- YAuO (P4/nmm, No. 129): r2SCAN elastic constant (C11) 158 GPa, elastic constant (C12) 77.4 GPa, elastic constant (C13) 70.7 GPa, elastic constant (C33) 131 GPa, elastic constant (C44) 18.5 GPa, elastic constant (C66) 70.3 GPa
- Sr₃Rh₂Sn₄ (C2/m, No. 12): r2SCAN elastic constant (C11) 68.4 GPa, elastic constant (C12) 48.5 GPa, elastic constant (C13) 26.9 GPa, elastic constant (C22) 104 GPa, elastic constant (C23) 29.2 GPa, elastic constant (C33) 109 GPa